{"formula": "manganese(III) sulfide (Mn2S3)", "sg": "R-3, no. 148", "xc": "r²SCAN", "Mn 3d PDOS at EF (states/eV/Mn atom)": 0.34, "S 3p PDOS at EF (states/eV/S atom)": 0.23}
{"formula": "YRh2Sn", "sg": "I4/mmm, no. 139", "xc": "r²SCAN", "volume per atom [Å3/atom]": 18.0}
{"formula": "K2Mn(SO4)2·2H2O", "sg": "P-1, no. 2", "xc": "optB86b-vdW", "spin magnetic moment of Mn [μ_B]": 4.17}
{"formula": "Cu2GaAlSe4", "sg": "Aem2, no. 39", "xc": "PBEsol+D3(BJ)", "remark": "doubtful: it includes the strain energy of another functional's geometry", "ΔHf [eV/atom]": -0.42}
{"formula": "Cs2CrCl5·4H2O", "sg": "C2/c, no. 15", "xc": "r2SCAN+U", "shortest O–H distance [Å]": 0.98, "shortest Cr–O distance [Å]": 1.99, "shortest H–Cl distance [Å]": 2.06, "shortest Cr–Cl distance [Å]": 2.31, "shortest Cs–Cl distance [Å]": 3.52}
{"formula": "CsErTe2", "sg": "P63/mmc, no. 194", "xc": "PBEsol, with HSE06's band energies", "relative contribution of acoustic modes to the resistivity of holes, to the nearest 5% [%]": 5, "hole momentum relaxation time [fs]": 7, "hole mobility μh along the tetragonal, trigonal or hexagonal c axis [cm²/Vs]": 0.0, "hole mobility along the highest-mobility axis (full matrix elements) [cm²/Vs]": 29, "absolute value of the Seebeck coefficient S at p = 10¹⁸ cm⁻³ (p-type, same model) [μV/K]": 570, "hole density-of-states effective mass (HSE06 bands) [m_e]": 2.37}
{"formula": "CuGeAsS", "sg": "Pmn21, no. 31", "xc": "a fit to the RPA's screening (on r2SCAN's bands)", "screening parameter [Å⁻¹]": 1.24}
{"formula": "GdCdSn", "sg": "P63/mmc, no. 194", "xc": "r²SCAN", "bulk modulus B [GPa]": 61}
{"formula": "LaScTeO6", "sg": "P-31c, no. 163", "xc": "r²SCAN", "Te 5s electron count per atom (filled states)": 0.7, "normalized first moment of the occupied Te 5s projected density of states about the VBM [eV]": -8.51, "Te 5p electron count per atom (filled states)": 1.2, "normalized first moment of the occupied Te 5p projected density of states about the VBM [eV]": -4.71, "O 2p electron count per atom (filled states)": 4.9, "normalized first moment of the occupied O 2p projected density of states about the VBM [eV]": -1.77}
{"formula": "Nb4Pt5Sn5", "sg": "I-4, no. 82", "xc": "r²SCAN", "Sn 5p electron count per atom (filled states)": 2.8, "normalized first moment of the occupied Sn 5p projected density of states about the VBM [eV]": -2.68}
{"formula": "Sc2Ru3Ga5", "sg": "C2/c, no. 15", "xc": "r²SCAN", "plasma energy [eV]": 2.23, "Fermi-surface rms average of vF [×10⁵ m/s]": 2.60, "resistivity–mean free path product (ρλ) [×10⁻¹⁶ Ω m²]": 27.6, "minimum plasma frequency [eV]": 2.12, "largest principal plasma frequency [eV]": 2.45, "ρ0λ along the best axis [×10⁻¹⁶ Ω m²]": 23.2}
{"formula": "Pnma SrZrO3(010) on Im-3m Fe(100)", "xc": "r2SCAN+rVV10", "remark": "an idealized interface; this method failed its lab check", "clamped-ion inverse interface capacitance [m²/F]": -3.0, "clamped-ion EOT penalty [Å]": -1.0}